DFT results

With r²SCAN+rVV10, we obtain for MgCd3Te4(210) surface (#215) (terminated by a half layer of Cd, with a half layer of Te, Mg (out of MgCd) and 2 Te beneath and, on the other side, terminated by Cd (out of MgCd), with a half layer of Te, a half layer of Cd and 2 Te beneath) a mean surface energy γ of 0.45 J/m^2 and an average tensile surface stress (τ11 + τ22)/2 of 0.2 N/m.
Calculations on In2Se5(001) surface (#9) (Se-terminated, with Se and In beneath) with r²SCAN+rVV10 yield a mean surface energy γ of 0.18 J/m^2 and an average tensile surface stress (τ11 + τ22)/2 of 0.1 N/m.